{"formula": "KCaAg₂Te₄", "sg": "I4mm", "xc": "Boltzmann equation in r2SCAN+rVV10", "mean width of the phonons, as a share of their frequency, at 300 K by the Boltzmann equation in r2SCAN [%]": 16.70}
{"formula": "AgHg₂GaSe₄", "sg": "I4̄2m", "case": "temperature: 300", "xc": "Boltzmann equation in r2SCAN+rVV10", "mean width of the phonons, as a share of their frequency, at 300 K by the Boltzmann equation in r2SCAN [%]": 12.23}